Computed values

Task: estimate the hybrid DFT (HSE06) result for monoclinic MoTe3 [P2_1/c, #14].
Answer: calculated Eg (1L) 0.56 eV

Q: What does r²SCAN+rVV10 give for rhombohedral ThOBr [R-3m, #166]?
A: The calculated Eg (1L) is 1.09 eV, the calculated minimum vertical band gap of the free-standing layer is 1.15 eV and the calculated Eg (monolayer, with SOC) is 1.09 eV.

Task: estimate the r²SCAN+rVV10 result for orthorhombic InCl [Cmcm, #63].
Answer: calculated Eg (1L) 3.23 eV

Task: estimate the r²SCAN+rVV10 result for triclinic SnAuPSe3 [P-1, #2].
Answer: calculated Eg (1L) 1.19 eV, calculated minimum vertical band gap of the free-standing layer 1.23 eV and calculated Eg (monolayer, with SOC) 1.14 eV

Task: estimate the hybrid DFT (HSE06) result for orthorhombic NbO2Cl [Pnma, #62].
Answer: calculated Eg (1L) 3.72 eV

Task: estimate the hybrid DFT (HSE06) result for CrSe2 [P63/mmc].
Answer: calculated Eg (1L) 0.56 eV

Task: estimate the hybrid DFT (HSE06) result for monoclinic BiAtCl2 [C2/m, #12].
Answer: calculated Eg (1L) 3.35 eV

Q: What does r²SCAN+rVV10 give for Sr2NiPd [R3m]?
A: The calculated Eg (1L) is 0.00 eV.

Q: What does hybrid DFT (HSE06) give for Pb3O2(SeO3) [Cmc21]?
A: The calculated Eg (1L) is 4.11 eV.

Q: What does r²SCAN+rVV10 give for MnNbTe2 [Cmce]?
A: The calculated Eg (1L) is 0.00 eV.

Q: What does hybrid DFT (HSE06) give for monoclinic SnHfSe3 [P2_1/m, #11]?
A: The calculated Eg (1L) is 0.65 eV.

Task: estimate the hybrid DFT (HSE06) result for triclinic WP4O13 [P-1, #2].
Answer: calculated Eg (1L) 3.50 eV